First-principles data

Calculations on BiGaO3 (P4mm) with r²SCAN yield a mean electronic permittivity of 5.33.
With r²SCAN, we obtain for SrZnSnF$_{6}$ (P312) a mean electronic permittivity of 2.68.
With r²SCAN, we obtain for ADA (I-42d) a mean electronic permittivity of 2.47.
Calculations on HgCdTe2 (P-4m2) with r2SCAN+rVV10 and r2SCAN yield a mean electronic permittivity of 10.74.